MgHfRuRh (F-43m) was studied in DFT (r2SCAN), where its interband ε2 at 3 eV equals 11 and its interband ε2 at 5 eV equals 15.
CB electrons in CsSbClF3 (I-42m) was studied in HSE06 + SOC, where its Seebeck coefficient at 600 K and a carrier concentration of 1e+18 cm⁻³ equals -714 μV K⁻¹, its Seebeck coefficient at 600 K and a carrier concentration of 1e+19 cm⁻³ equals -516 μV K⁻¹, its Seebeck coefficient at 600 K and a carrier concentration of 1e+20 cm⁻³ equals -318 μV K⁻¹ and its Seebeck coefficient at 600 K and a carrier concentration of 1e+21 cm⁻³ equals -119 μV K⁻¹.
SbB2O4F (P32) (at T = 300 K) was studied in DFT (r2SCAN), where its phonon thermal conductivity equals 2.7 W/m·K, its lattice contribution to thermal conductivity in the isotopically pure limit equals 2.7 W/m·K, its κL at 100 nm grain size equals 2.0 W/m·K, its phonon thermal diffusivity equals 1.2 mm²/s, its volumetric heat capacity at constant volume equals 2.32 MJ/(m³ K) and its specific-heat-weighted anharmonic phonon linewidth in percent of frequency equals 1.9.
Sr on Ag's site in AgIn2PSe2 (I-4m2) (in the growth that favours it most) was studied in r²SCAN+rVV10 with HSE06 band edges, where its energy of formation for net charge +1 with the electron chemical potential at the VBM equals 0.67 eV and its energy of formation for net charge 0 with the electron chemical potential at the VBM equals 1.52 eV.
Within hybrid DFT (HSE06), holes in the valence band of ErSeI (Pmmn) is found to have a Seebeck coefficient at 300 K and a carrier concentration of 1e+18 cm⁻³ of 535 μV K⁻¹, a Seebeck coefficient at 300 K and a carrier concentration of 1e+19 cm⁻³ of 343 μV K⁻¹, a Seebeck coefficient at 300 K and a carrier concentration of 1e+20 cm⁻³ of 178 μV K⁻¹ and a Seebeck coefficient at 300 K and a carrier concentration of 1e+21 cm⁻³ of 56 μV K⁻¹.
Within DFT (r2SCAN), a TaNb2C3(100) slab (P4/nmm) (6.3 Å thick film) is found to have an avg. NN distance rNN of 2.120 angstrom, a geometric slab thickness excluding atomic radii of 4.727 angstrom and a minimum interatomic distance of 2.076 angstrom.
Within DFT (r2SCAN), U2Rh2Sn (P4/mbm) is found to have a density of states at the Fermi level with spin-orbit coupling of 1.19 per eV per atom.
Tb3OsO7 (Cmcm) was studied in DFT (r2SCAN), where its magnitude of the Os spin magnetic moment with spin-orbit coupling, excluding 4f moments equals 1.26 μ_B.
glassy La–Al–Ta–O (20.2 at.% La, 12.9 at.% Al, 4.9 at.% Ta and 62 at.% O) was studied in r²SCAN with HSE06's shift (remark: a learned potential made the glass), where its calculated E_Tauc equals 5.300 eV and its refractive index n at λ = 633 nm equals 1.938.
Ti3Mn2Fe (P4/mmm) was studied in DFT-PBEsol, where its frequency of the lowest Γ-point optical mode (negative values denote imaginary frequencies) equals 112.1 cm⁻¹.
Within DFT (r2SCAN), TiPd3Sn (Cmcm) is found to have a CIELAB lightness L* of 76, a CIELAB a* of 2, a b* value of -2 and a C* of 3.
Li2PbMnF6 (R3) was studied in r²SCAN+U, where its Mn-site μ_spin magnitude (incl. SOC) equals 4.27 μ_B.